Calculated properties

According to HSE, Pt2AlCrO8 (space group Immm) has a computed gap of one spin of 2.60 eV.
At the HSE level, Cs3LiPu2Br9 (space group P-3m1) shows a computed gap of one spin of 5.58 eV.
At the HSE level, Ag3GeCl2F6 (space group C2/m) shows a computed gap of one spin of 3.82 eV.
At the HSE level, Ba3CrNb2O9 (space group P-3m1) shows a computed gap of one spin of 4.01 eV.
At the HSE level, EuAgP (space group P63/mmc) shows a computed gap of one spin of 1.03 eV.
At the HSE level, Ba4MgSbO8 (space group Cmmm) shows a computed gap of one spin of 5.13 eV.
At the HSE level, CsNiTc2O8 (space group P-1) shows a computed gap of one spin of 4.18 eV.
According to HSE, La2MnN3 (space group P1) has a computed gap of one spin of 1.18 eV.
At the HSE level, RbRu2O8 (space group R-3m) shows a computed gap of one spin of 3.62 eV.
At the HSE level, Rb2AgPdF6 (space group Fm-3m) shows a computed gap of one spin of 3.37 eV.
At the HSE level, In2Pu2Br7 (space group Cmmm) shows a computed gap of one spin of 3.43 eV.
At the HSE level, Sr3GaIrO7 (space group Cm) shows a computed gap of one spin of 1.44 eV.
According to HSE, CsNi(CO3)2 (space group C2/c) has a computed gap of one spin of 5.24 eV.
At the HSE level, Mn(O2)2 (space group P2/m) shows a computed gap of one spin of 3.34 eV.
According to HSE, Cu3Mn3Se8 (space group R-3m) has a computed gap of one spin of 1.56 eV.
According to HSE, Li2PaCoH8 (space group P2/m) has a computed gap of one spin of 3.53 eV.
According to HSE, Rb3Mn4F12 (space group Im-3m) has a computed gap of one spin of 9.05 eV.
At the HSE level, Ag4FeF8 (space group C2/m) shows a computed gap of one spin of 3.29 eV.
At the HSE level, NiPtRhO6 (space group P-31c) shows a computed gap of one spin of 3.77 eV.
At the HSE level, Cr2Se3 (space group P-1) shows a computed gap of one spin of 1.88 eV.
At the HSE level, BaMg4Mn6O15 (space group Im-3m) shows a computed gap of one spin of 4.88 eV.
According to HSE, BaNbV2O8 (space group P-3m1) has a computed gap of one spin of 4.49 eV.
According to HSE, Cs2Li2SrF7 (space group C2/m) has a computed gap of one spin of 8.74 eV.
According to HSE, Na4Mn3CrSe8 (space group R-3m) has a computed gap of one spin of 2.78 eV.